Computed values

Formula  Space group  Method  Result  experiment
monoclinic calcium pyrovanadate  C2/m  r2SCAN  E_hull 0.0 meV/atom; energy of cohesion 6.05 eV atom⁻¹; D_calc 3.02 g/cm3  -
monoclinic (NH4)4P2O7  C2/c  r2SCAN+rVV10  shear modulus of elasticity 9.9 GPa; Young's modulus E 27.6 GPa; ν 0.39; D_calc 1.65 g/cm3; inverse volume compressibility 41.4 GPa; universal anisotropy factor A_U 0.88  density 1.61 g/cm³